DFT results

DFT-HSE06 predicts that boron incorporated on the gallium sublattice adjacent to calcium incorporated on the gallium sublattice in GaN (gallium mononitride) (remark: shallow levels aren't counted) has a most positive stable charge state of 1 e and a lowest stable charge state of -1 e.

DFT-HSE06 gives indium incorporated on the tin sublattice adjacent to nitrogen incorporated on the oxygen sublattice in α-tin(II) oxide (remark: shallow levels aren't counted) a most positive stable charge state of 0 e and a lowest stable charge state of -2 e.